Task: estimate the r2SCAN+rVV10 result for amorphous Hf-Sr-Al-Zr-O (cation ratio Hf:Sr:Al:Zr = 58:29:7:6) (remark: a learned potential made the glass).
Answer: density 7.196 g/cm³, Young's modulus 102.941 GPa, mean coordination of the cations 6.117, mean bond length 2.227 Å and formation energy -3.583 eV/atom